Within r²SCAN, SrLaMgTaO₆ (Pc) is found to have a frequency of the strongest Raman-active phonon of 783 cm⁻¹, a percentage of the total Raman spectral area in the strongest line of 17, a Raman efficiency of the strongest peak of 93 ×10⁻⁹ per cm per sr, a total Raman efficiency S_tot of 550 ×10⁻⁹ per cm per sr and an isotropic average of the electronic dielectric tensor of 4.17.

Within DD-PBE0, AlSiS (R-3m) (+0.75% isotropic strain within the (0001) plane) is found to have a theoretical energy band gap of 1.77 eV.